First-principles data

Task: estimate the r2SCAN+rVV10 result for Nb3SeBr6Cl (P3m1).
Answer: energy above hull 9 meV/atom, cohesive energy 4.23 eV/atom and density 5.18 g/cm³

Q: What does r²SCAN give for BaPuTiO6 (P-31c)?
A: The energy above hull is 79 meV/atom, the cohesive energy is 6.05 eV/atom, the density is 6.05 g/cm³ and the formation energy with spin-orbit coupling is -3.095 eV/atom.

Q: What does r2SCAN+U give for Li3WO4 (P-1)?
A: The energy above hull is 51 meV/atom and the density is 6.19 g/cm³.

Task: estimate the r²SCAN result for Na2Cr2O7·2H2O (P21).
Answer: energy above hull 1 meV/atom, cohesive energy 4.22 eV/atom and density 2.43 g/cm³
When it is measured, the density is 2.35 g/cm³ (single crystal, direct density measurement).